First-principles data

compound & space group & functional & calculated excess of the least direct gap over the band gap, by the optimally tuned hybrid [eV] \\
\hline
Rb3Ca2VMo2O12 & C2/c & an optimally tuned hybrid (PBE-based, with a spin-orbit correction) & 0.03 \\
CaLa2Te4 & I-42d & an optimally tuned hybrid (PBE-based, with a spin-orbit correction) & 0.00 \\
Bi2O2(TeO3) & Aem2 & an optimally tuned hybrid (PBE-based, with a spin-orbit correction) & 0.00 \\
zinc-blende CdTe & - & an optimally tuned hybrid (PBE-based, with a spin-orbit correction) & 0.00 \\